Simulation summary

crystal  case  theory  (+/0) defect level above the top of the valence band [eV]  (+/0) defect level below the bottom of the conduction band [eV]  (0/-) defect level above the top of the valence band [eV]  (0/-) defect level below the bottom of the conduction band [eV]
beta-gallium oxide  (Ca(Ga) + Fe(Ga)) complex  HSE06 hybrid DFT  0.62  3.57  1.29  2.90